DFT results

| compound | theory | remark | hole barrier [eV] |
|---|---|---|---|
| crystalline Nb₃AlN₄ gate electrode on a-ZrO₂, with 7 interfacial O atoms per nm² | r²SCAN with HSE06 band edges | a learned potential made the glass; doubtful | 3.196 |
| 4H-SiC covered by a-Ca₂Ta₂O₇ | r²SCAN with hybrid band edges | a learned potential made the glass | 2.942 |
| Ga3In on amorphous ZrO2 | r²SCAN with HSE06 band edges | a learned potential made the glass; doubtful | 3.895 |
| Sn₃Rh gate electrode on a-ZrO₂ | r²SCAN with HSE06 band edges | a learned potential made the glass; doubtful | 3.658 |
| Pb₃Ir gate electrode on a-ZrO₂ | r²SCAN with HSE06 band edges | a learned potential made the glass; doubtful | 3.775 |
| LuNb on amorphous SiO2 | r²SCAN with HSE06 band edges | a learned potential made the glass; doubtful | 6.004 |
| amorphous Lu2O3 on GaN | r²SCAN with hybrid band edges | a learned potential made the glass | 1.10 |
| Ni₃Cu gate electrode on a-SiO₂ | r²SCAN with HSE06 band edges | a learned potential made the glass; doubtful | 4.99 |
| monolayer BiOCl on TiN(100) | r²SCAN+rVV10 with HSE06 band edges | this method failed a lab check: a barrier's change between two contacts, against spectra | 4.122 |
| Pt₃V gate electrode on a-HfO₂ | r²SCAN with HSE06 band edges | a learned potential made the glass; doubtful | 3.14 |
| GaN covered by a-Lu₀.₇Sn₀.₃O₁.₆₅ | r²SCAN with hybrid band edges | a learned potential made the glass | 1.14 |
| Hf₃Rh gate electrode on a-HfO₂ | r²SCAN with HSE06 band edges | a learned potential made the glass; doubtful | 4.44 |
| crystalline Ir3Ru on amorphous ZrO2 with 4.5 O/nm² between them | r²SCAN with HSE06 band edges | a learned potential made the glass; doubtful | 2.574 |
| AlSb gate electrode on a-SiO₂ | r²SCAN with HSE06 band edges | a learned potential made the glass; doubtful | 4.946 |